Computed values

With r²SCAN, we obtain for Ta3WRu2 (space group P4/mmm) a free-carrier plasma energy without interband screening of 4.07 eV, a smallest principal Drude plasma energy ħω_p of 3.15 eV, a position of the lowest plasmon resonance of 15.81 eV, a total solar absorptance of an opaque surface of 41 %, a visible light transmittance of a 10 nm film of 13 % and a width of the hyperbolic region of 0.00 eV.
Calculations on Th2Ni4ZnSi3 (space group #115) with r²SCAN yield a free-carrier plasma energy without interband screening of 3.41 eV, a smallest principal Drude plasma energy ħω_p of 2.48 eV, a position of the lowest plasmon resonance of 15.84 eV, a total solar absorptance of an opaque surface of 44 %, a visible light transmittance of a 10 nm film of 26 % and a width of the hyperbolic region of 0.00 eV.
Calculations on Rh6SiB2 (space group Immm) with r²SCAN yield a free-carrier plasma energy without interband screening of 2.80 eV, a smallest principal Drude plasma energy ħω_p of 2.41 eV, a position of the lowest plasmon resonance of 20.56 eV, a total solar absorptance of an opaque surface of 37 %, a visible light transmittance of a 10 nm film of 17 % and a width of the hyperbolic region of 0.00 eV.
Calculations on Zr6SbN (space group #148) with r²SCAN yield a free-carrier plasma energy without interband screening of 2.07 eV, a smallest principal Drude plasma energy ħω_p of 1.88 eV, a position of the lowest plasmon resonance of 15.75 eV, a total solar absorptance of an opaque surface of 44 %, a visible light transmittance of a 10 nm film of 21 % and a width of the hyperbolic region of 0.00 eV.
Calculations on LiYPd2P2 (space group P-3m1) with r²SCAN yield a free-carrier plasma energy without interband screening of 5.40 eV, a smallest principal Drude plasma energy ħω_p of 5.01 eV, a position of the lowest plasmon resonance of 17.31 eV, a Q_LSP (−ε′/ε″) at 633 nm of 0.31, a total solar absorptance of an opaque surface of 45 % and a visible light transmittance of a 10 nm film of 60 %.
With r²SCAN, we obtain for Mg8Bi (space group #139) a free-carrier plasma energy without interband screening of 6.00 eV, a smallest principal Drude plasma energy ħω_p of 5.69 eV, a position of the lowest plasmon resonance of 11.46 eV, a Q_LSP (−ε′/ε″) at 633 nm of 1.7, a total solar absorptance of an opaque surface of 16 % and a visible light transmittance of a 10 nm film of 22 %.
Calculations on YCo4Ge6 (space group #121) with r²SCAN yield a free-carrier plasma energy without interband screening of 2.75 eV, a smallest principal Drude plasma energy ħω_p of 1.68 eV, a position of the lowest plasmon resonance of 18.33 eV, a total solar absorptance of an opaque surface of 52 %, a visible light transmittance of a 10 nm film of 18 % and a width of the hyperbolic region of 0.00 eV.
With r²SCAN, we obtain for Y2ScCu4Ge2Si2 (space group #71) a free-carrier plasma energy without interband screening of 3.17 eV, a smallest principal Drude plasma energy ħω_p of 2.33 eV, a position of the lowest plasmon resonance of 16.01 eV, a total solar absorptance of an opaque surface of 50 %, a visible light transmittance of a 10 nm film of 25 % and a width of the hyperbolic region of 0.00 eV.
Calculations on Sr2Cu2Ga (space group #71) with r²SCAN yield a free-carrier plasma energy without interband screening of 4.01 eV, a smallest principal Drude plasma energy ħω_p of 2.20 eV, a position of the lowest plasmon resonance of 3.08 eV, an energy width of the transparent range above the plasmon of 0.00 eV, a Q_LSP (−ε′/ε″) at 633 nm of 0.66 and a total solar absorptance of an opaque surface of 37 %.
With r²SCAN, we obtain for HfPdIn (space group P-62c) a free-carrier plasma energy without interband screening of 1.52 eV, a smallest principal Drude plasma energy ħω_p of 0.95 eV, a position of the lowest plasmon resonance of 12.60 eV, a total solar absorptance of an opaque surface of 46 %, a visible light transmittance of a 10 nm film of 18 % and a width of the hyperbolic region of 0.00 eV.
With r²SCAN, we obtain for HfTiInC (space group #186) a free-carrier plasma energy without interband screening of 3.80 eV, a smallest principal Drude plasma energy ħω_p of 1.81 eV, a position of the lowest plasmon resonance of 14.86 eV, a total solar absorptance of an opaque surface of 48 %, a visible light transmittance of a 10 nm film of 24 % and a width of the hyperbolic region of 0.00 eV.
Calculations on PrCuAl3 (space group #107) with r²SCAN yield a free-carrier plasma energy without interband screening of 4.57 eV, a smallest principal Drude plasma energy ħω_p of 4.02 eV, a position of the lowest plasmon resonance of 13.90 eV, a total solar absorptance of an opaque surface of 40 %, a visible light transmittance of a 10 nm film of 18 % and a width of the hyperbolic region of 0.00 eV.
Calculations on Sc2ZrNi3Al3 (space group #38) with r²SCAN yield a free-carrier plasma energy without interband screening of 3.80 eV, a smallest principal Drude plasma energy ħω_p of 2.83 eV, a position of the lowest plasmon resonance of 15.68 eV, a total solar absorptance of an opaque surface of 42 %, a visible light transmittance of a 10 nm film of 18 % and a width of the hyperbolic region of 0.00 eV.
Calculations on CaLaPdSi3 (space group Fmmm) with r²SCAN yield a free-carrier plasma energy without interband screening of 1.91 eV, a smallest principal Drude plasma energy ħω_p of 1.58 eV, a position of the lowest plasmon resonance of 14.02 eV, a total solar absorptance of an opaque surface of 53 %, a visible light transmittance of a 10 nm film of 25 % and a width of the hyperbolic region of 0.00 eV.
With r²SCAN, we obtain for Sc5Ni2PtIn2 (space group #127) a free-carrier plasma energy without interband screening of 2.94 eV, a smallest principal Drude plasma energy ħω_p of 2.66 eV, a position of the lowest plasmon resonance of 12.68 eV, a Q_LSP (−ε′/ε″) at 633 nm of 0.04, a total solar absorptance of an opaque surface of 42 % and a visible light transmittance of a 10 nm film of 28 %.
With r²SCAN, we obtain for LaCuGaAl (space group #160) a free-carrier plasma energy without interband screening of 4.28 eV, a smallest principal Drude plasma energy ħω_p of 3.10 eV, a position of the lowest plasmon resonance of 12.88 eV, a total solar absorptance of an opaque surface of 47 %, a visible light transmittance of a 10 nm film of 31 % and a width of the hyperbolic region of 0.00 eV.
Calculations on PdIrTe3 (space group #36) with r²SCAN yield a free-carrier plasma energy without interband screening of 3.09 eV, a smallest principal Drude plasma energy ħω_p of 2.80 eV, a position of the lowest plasmon resonance of 18.24 eV, a total solar absorptance of an opaque surface of 49 %, a visible light transmittance of a 10 nm film of 29 % and a width of the hyperbolic region of 0.00 eV.
Calculations on CrMnAl2 (space group #99) with r²SCAN yield a free-carrier plasma energy without interband screening of 3.24 eV, a smallest principal Drude plasma energy ħω_p of 1.83 eV, a position of the lowest plasmon resonance of 18.07 eV, a total solar absorptance of an opaque surface of 46 %, a visible light transmittance of a 10 nm film of 21 % and a width of the hyperbolic region of 0.00 eV.
Calculations on Hf4FeCo3 (space group #139) with r²SCAN yield a free-carrier plasma energy without interband screening of 4.24 eV, a smallest principal Drude plasma energy ħω_p of 4.14 eV, a position of the lowest plasmon resonance of 18.37 eV, a total solar absorptance of an opaque surface of 50 %, a visible light transmittance of a 10 nm film of 25 % and a width of the hyperbolic region of 0.00 eV.
Calculations on ScRh6P4 (space group #174) with r²SCAN yield a free-carrier plasma energy without interband screening of 2.05 eV, a smallest principal Drude plasma energy ħω_p of 1.46 eV, a position of the lowest plasmon resonance of 22.67 eV, a total solar absorptance of an opaque surface of 49 %, a visible light transmittance of a 10 nm film of 21 % and a width of the hyperbolic region of 0.00 eV.
With r²SCAN, we obtain for InHfS2 (space group R-3m) a free-carrier plasma energy without interband screening of 4.37 eV, a smallest principal Drude plasma energy ħω_p of 1.91 eV, a position of the lowest plasmon resonance of 2.26 eV, an energy width of the transparent range above the plasmon of 0.00 eV and a total solar absorptance of an opaque surface of 49 %.
With r²SCAN, we obtain for Li3Mg3In2 (space group #160) a free-carrier plasma energy without interband screening of 4.96 eV, a smallest principal Drude plasma energy ħω_p of 4.91 eV, a position of the lowest plasmon resonance of 11.14 eV, a total solar absorptance of an opaque surface of 38 %, a visible light transmittance of a 10 nm film of 7 % and a width of the hyperbolic region of 0.00 eV.
With r²SCAN, we obtain for RhIr (space group P4/mmm) a free-carrier plasma energy without interband screening of 9.98 eV, a smallest principal Drude plasma energy ħω_p of 9.85 eV, a Q_LSP (−ε′/ε″) at 633 nm of 0.81, a total solar absorptance of an opaque surface of 18 %, a visible light transmittance of a 10 nm film of 8 % and a width of the hyperbolic region of 0.00 eV.
With r²SCAN, we obtain for FeNi2 (space group #71) a free-carrier plasma energy without interband screening of 6.56 eV, a smallest principal Drude plasma energy ħω_p of 6.18 eV, a position of the lowest plasmon resonance of 11.55 eV, a Q_LSP (−ε′/ε″) at 633 nm of 0.29, a total solar absorptance of an opaque surface of 33 % and a visible light transmittance of a 10 nm film of 16 %.
With r²SCAN+rVV10, we obtain for Ba5Ag2N2 (space group #12) a free-carrier plasma energy without interband screening of 1.58 eV, a smallest principal Drude plasma energy ħω_p of 1.38 eV, a position of the lowest plasmon resonance of 8.18 eV, a total solar absorptance of an opaque surface of 61 %, a visible light transmittance of a 10 nm film of 46 % and a width of the hyperbolic region of 0.00 eV.
Calculations on Sr2Ag4In5 (space group #69) with r²SCAN yield a free-carrier plasma energy without interband screening of 4.37 eV, a smallest principal Drude plasma energy ħω_p of 4.13 eV, a position of the lowest plasmon resonance of 9.98 eV, a Q_LSP (−ε′/ε″) at 633 nm of 0.66, a total solar absorptance of an opaque surface of 30 % and a visible light transmittance of a 10 nm film of 28 %.
Calculations on Y2HfP3 (space group I4/mmm) with r²SCAN yield a free-carrier plasma energy without interband screening of 4.53 eV, a position of the lowest plasmon resonance of 17.50 eV, a total solar absorptance of an opaque surface of 58 %, a visible light transmittance of a 10 nm film of 44 %, a width of the hyperbolic region of 0.00 eV and a ⟨ε_2^inter⟩ (800–2500 nm) of 4.1.
With r²SCAN, we obtain for HfPdZn2 (space group #216) a free-carrier plasma energy without interband screening of 4.25 eV, a position of the lowest plasmon resonance of 13.94 eV, a threshold photon energy ħω_ib for interband absorption of 0.49 eV, a Q_LSP (−ε′/ε″) at 633 nm of 0.48, a total solar absorptance of an opaque surface of 45 % and a visible light transmittance of a 10 nm film of 39 %.
Calculations on cubic Laves phase CaNi2 with r²SCAN yield a free-carrier plasma energy without interband screening of 3.30 eV, a position of the lowest plasmon resonance of 9.26 eV, a Q_LSP (−ε′/ε″) at 633 nm of 0.43, a total solar absorptance of an opaque surface of 39 %, a visible light transmittance of a 10 nm film of 32 % and a ⟨ε_2^inter⟩ (800–2500 nm) of 43.
With r²SCAN, we obtain for La3Pt7Ag2 (space group #166) a free-carrier plasma energy without interband screening of 2.81 eV, a smallest principal Drude plasma energy ħω_p of 2.66 eV, a position of the lowest plasmon resonance of 9.35 eV, a Q_LSP (−ε′/ε″) at 633 nm of 0.05, a total solar absorptance of an opaque surface of 41 % and a visible light transmittance of a 10 nm film of 21 %.
With r²SCAN, we obtain for Sc6Ru2Al (space group #71) a free-carrier plasma energy without interband screening of 1.66 eV, a position of the lowest plasmon resonance of 12.62 eV, a Q_LSP (−ε′/ε″) at 633 nm of 0.11, a total solar absorptance of an opaque surface of 41 %, a visible light transmittance of a 10 nm film of 23 % and a width of the hyperbolic region of 0.00 eV.
With r²SCAN, we obtain for alpha-Np a free-carrier plasma energy without interband screening of 2.56 eV, a smallest principal Drude plasma energy ħω_p of 2.44 eV, a position of the lowest plasmon resonance of 14.92 eV, a total solar absorptance of an opaque surface of 33 %, a visible light transmittance of a 10 nm film of 10 % and a width of the hyperbolic region of 0.00 eV.